Simulation summary

crystal, symmetry, method, lowest optical phonon frequency at Γ (imaginary shown as negative) [cm^-1]
Ag6CdGa, P4/mmm, HSE06, 68.46